Simulation summary

r²SCAN run on Zn2RhBa in R3m, #160 finished: volume of the conventional unit cell (hexagonal axes, 12 atoms) = 283.3 Å³, volume per atom = 23.61 Å³
r2SCAN+D4 run on Bi4Te2S in R-3m finished: unit cell volume (hexagonal axes) = 694.0 Å³, number of formula units Z = 3
GGA-PBEsol run on LuGaO3 in R3, #146 (remark: doubtful) finished: cell volume (hexagonal axes) = 356.3 Å³, number of formula units Z = 6
r²SCAN run on wurtzite-stannite copper cadmium germanium sulfide finished: cell volume = 316.6 Å³, number of atoms in the cell = 16
r2SCAN+rVV10 run on FeSn2C6N6 in P-3, #147 finished: unit cell volume = 229.8 Å³, number of formula units Z = 1
GGA-PBE run on Ge3Si3C2 in R3m, #160 finished: unit cell volume (hexagonal axes) = 390.9 Å³, number of formula units Z = 3, volume per atom = 16.29 Å³
PBE+D3(BJ) run on ordered In0.75Ga0.25Se0.75S0.25 in P3m1, #156 finished: volume of the unit cell = 219.5 Å³, number of atoms in the cell = 8
GGA-PBE run on ordered Sn0.5Si0.5O2 in F-43m, #216 finished: conventional cell volume (24 atoms) = 560.4 Å³, volume per atom = 23.35 Å³
r²SCAN run on BaNiAgP in P4/nmm finished: cell volume = 177.4 Å³, number of formula units Z = 2
PET-OMat-S+D3(BJ) (machine-learned potential) run on BaAlSnH in P3m1 finished: volume of the conventional unit cell (Z = 1) = 94.64 Å³
PBE+D3 run on AlInC in F-43m, #216 finished: unit cell volume = 199.8 Å³, number of formula units Z = 4
HSE run on Ni2VTa3 in Fmm2, #42 finished: unit cell volume (Z = 4) = 353.9 Å³
HSE run on CdSb2 in Pna2_1, #33 finished: unit-cell volume (Z = 4) = 432.0 Å³, volume per atom = 36.00 Å³
r²SCAN run on B3AlAs4 in Amm2 finished: unit cell volume (16 atoms) = 256.8 Å³
r²SCAN run on Ir5Sc2Ge in Pbam, #55 finished: conventional cell volume (Z = 2) = 240.6 Å³
PET-OMat-S (machine-learned potential) run on Co2MoVAs4 in P-6m2 finished: volume of the conventional unit cell (8 atoms) = 119.3 Å³